Simulation summary

r2SCAN meta-GGA run on K2Na(IO3)3 in P3c1 finished: hydrostatic piezoelectric coefficient d_h = 42.1 pC/N, minimum principal converse piezoelectric coefficient d with the field along the polar axis = -11.0 pC/N, largest shear piezoelectric strain constant = 57.3 pC/N, largest squared coupling factor of the thickness-shear mode = 21.0 %